Computed values

r2SCAN+rVV10 run on Ga₂HgSe₂ (R-3m, no. 166) (remark: At 298 K the displacement of Hg is too large for harmonic theory to hold) finished: phonon contribution to the entropy (T = 50 K) = 62.5 J/(mol K), phonon contribution to the entropy (T = 100 K) = 112.5 J/(mol K), phonon contribution to the entropy (T = 200 K) = 183.0 J/(mol K), phonon contribution to the entropy (T = 298 K) = 229.5 J/(mol K), phonon contribution to the entropy (T = 600 K) = 314.5 J/(mol K), phonon contribution to the entropy (T = 1000 K) = 377.5 J/(mol K)
DFT-r2SCAN run on half-Heusler ZrNiGe (F-43m) finished: phonon contribution to the entropy (T = 50 K) = 4.2 J/(mol K), phonon contribution to the entropy (T = 100 K) = 22.2 J/(mol K), phonon contribution to the entropy (T = 200 K) = 59.1 J/(mol K), phonon contribution to the entropy (T = 298 K) = 85.8 J/(mol K), phonon contribution to the entropy (T = 600 K) = 135.9 J/(mol K), phonon contribution to the entropy (T = 1000 K) = 173.7 J/(mol K)
DFT-r2SCAN run on Zn₂Sc (P6₃/mmc, no. 194) finished: phonon contribution to the entropy (T = 50 K) = 8.4 J/(mol K), phonon contribution to the entropy (T = 100 K) = 33.6 J/(mol K), phonon contribution to the entropy (T = 200 K) = 75.6 J/(mol K), phonon contribution to the entropy (T = 298 K) = 103.5 J/(mol K), phonon contribution to the entropy (T = 600 K) = 154.5 J/(mol K), phonon contribution to the entropy (T = 1000 K) = 192.3 J/(mol K)
DFT-r2SCAN run on ScYCF₂ (P3m1, no. 156) finished: phonon contribution to the entropy (T = 50 K) = 4.5 J/(mol K), phonon contribution to the entropy (T = 100 K) = 23.5 J/(mol K), phonon contribution to the entropy (T = 200 K) = 70.0 J/(mol K), phonon contribution to the entropy (T = 298 K) = 108.0 J/(mol K), phonon contribution to the entropy (T = 600 K) = 187.0 J/(mol K), phonon contribution to the entropy (T = 1000 K) = 248.5 J/(mol K)